Calculated properties

With DFT-r2SCAN, we obtain for Y2RhAu3Ga4 [P-4m2] a unscreened plasma energy of free electrons of 4.53 eV, a least unscreened plasma energy over polarisations of 4.38 eV, a lowest plasmon of 13.92 eV, a plasmonic quality −ε1/ε2 at 633 nm of 0.18, a sunlight absorbed by an opaque piece of 40 % and a daylight through a 10 nm film of 29 %. With r²SCAN with HSE06 band edges, we obtain for the H interstitial in SrMg₃TiN₄ [I4₁/a, #88] (at the allowed chemical potentials that minimize its formation energy) a formation energy with Fermi level in mid gap of 0.98 eV. With DFT-r2SCAN, we obtain for PdSnF₆ [R3̄, #148] a density of 4.99 g/cm³, an energy above competing phases of -58 meV/atom and a cohesive energy of 3.81 eV/atom. With DFT-r2SCAN, we obtain for Y₅CS₅ [C2/m, #12] a mean Bader basin volume (Y) of 14.6 Å³, a mean Bader basin volume (C) of 22.9 Å³ and a mean Bader basin volume (S) of 29.5 Å³. Calculations on SnPb₂CGe₂ [I4̄m2, #119] (sheared by +3.6% between the [001] and [110] axes) with MACE-MPA-0 (machine-learned potential) (remark: without LO-TO splitting) yield a highest zone-center phonon frequency of 349 cm-1. Calculations on Ca₂PbSnTe₄ [P4/mmm, #123] with r²SCAN+rVV10 yield a volume of 33 Å³/atom. Calculations on CuZn2InSe4 [Cm] with DFT-r2SCAN yield a volume of 24 Å³/atom. Calculations on Fe at the Sc position in Sc₂SeS₂ [Immm, #71] with r²SCAN with HSE06 band edges yield a zero phonon line (hole capture at charge -1) of 1.14 eV, a relaxation energy (hole capture at charge -1) of 0.32 eV, a mean phonon energy (hole capture at charge -1) of 32 meV, a lower bound on the Huang Rhys factor (hole capture at charge -1) of 10.0, a classical barrier to nonradiative capture (hole capture at charge -1) of 0.51 eV and an emission peak if radiative (hole capture at charge -1) of 0.82 eV. Calculations on amorphous Co67P14Si10Zr9 with DFT-r2SCAN (remark: a learned potential made the glass) yield a density of 7.677 g/cm³ and a formation energy of -0.276 eV/atom. Calculations on Sr2RhGa [R3m] with r²SCAN+rVV10 yield a layer strain when freed of 1.5 %, a layer spacing in the crystal of 8.16 Å and a shortest contact between layers of 4.66 Å. Calculations on Li3MnCr2O6 [P-1] with DFT-r2SCAN yield a shear modulus of 76 GPa and a Young's modulus of 190 GPa. Calculations on Rb₄CuF₇ [C2/m, #12] with DFT-HSE06 yield a computed least direct gap of 2.29 eV. With MACE-MPA-0 (machine-learned potential), we obtain for TaNbRh₆Co₆Al₂ [Imm2, #44] a transverse speed of sound in a polycrystal of 2.601 km/s and an elastic Debye temperature of 366.6 K. With r²SCAN+SOC, we obtain for La12Co6Bi [Im-3] a magnetic anisotropy constant of 0.14 MJ/m³ and a magnetic anisotropy energy of 0.079 meV per magnetic atom. Calculations on Ba₄PbTeBr₂ [P2/m, #10] with r²SCAN+rVV10 yield an interband ε2 (3 eV) of 3.6 and an interband ε2 (5 eV) of 5.0. With DFT-r2SCAN, we obtain for AgPt₂S₃ [P3̄m1, #164] a gap slope with pressure of -36.4 meV/GPa, a computed gap slope with log volume of 2.42 eV, a computed least direct gap slope with log volume of 2.34 eV and a hydrostatic bulk modulus of 66.3 GPa. Calculations on a-Fe₈₃Mo₅P₁₂ with DFT-r2SCAN (remark: a learned potential made the glass) yield a harmonic heat capacity (100 K) of 0.240 J/(g K), a harmonic heat capacity (150 K) of 0.327 J/(g K), a harmonic heat capacity (200 K) of 0.373 J/(g K), a harmonic heat capacity (250 K) of 0.399 J/(g K), a harmonic heat capacity (300 K) of 0.415 J/(g K) and a harmonic heat capacity (400 K) of 0.431 J/(g K). Calculations on Cu₂Co₂PtNi [P4/mmm, #123] with DFT-HSE06 yield a density of states within about 0.4 eV of the Fermi level of 0.349 states/eV per atom, a spin polarisation near the Fermi level of -34.38 % and a largest spin moment on one atom of 2.346 μB. With DFT-r2SCAN, we obtain for CrB-type tungsten monoboride a mean Bader charge (W) of 0.81 e and a mean Bader charge (B) of -0.81 e. With DFT-HSE06, we obtain for the (100) surface of InGaBSb3 [Imm2] (6.2 Å film) a computed band gap of 0.0 eV. With DFT-r2SCAN, we obtain for ZrRhIrPt [Pmmm, #47] a unscreened plasma energy of free electrons of 5.59 eV, a least unscreened plasma energy over polarisations of 5.40 eV, a lowest plasmon of 13.08 eV, a sunlight absorbed by an opaque piece of 42 %, a daylight through a 10 nm film of 20 % and a width of hyperbolic range of 0.00 eV. With PET-OMat-S (machine-learned potential), we obtain for BaFCl [P4/nmm, #129] (using the EuFCl cell parameters) a lowest optical phonon at the zone centre (negative if imaginary) of 83.66 cm⁻¹. With PET-OMAD-S (machine-learned potential), we obtain for In at the Sn position (site 2 of 3) in Pd₅Sn₇ [I4mm, #107] (on 1 of 21 sublattice sites) a substitution energy of -0.1 eV. Calculations on CaIr₂B₂ [Fddd, #70] with r²SCAN+SOC (remark: The undoped crystal's own electrons and holes change the coefficient by 10 μV/K or more up to 10²¹ per cm³ at 300 K, up to 10²¹ at 600 K and up to 10²¹ at 900 K, and the second set's often at heavier doping and lower temperature too. Those values hang on the overlap, and on giving electrons and holes the same relaxation time. r2SCAN can close a real gap. HSE06 gives these bands no gap) yield a undoped Seebeck coefficient (300 K) of 11 μV/K, a undoped Seebeck coefficient (600 K) of 23 μV/K and a undoped Seebeck coefficient (900 K) of 30 μV/K.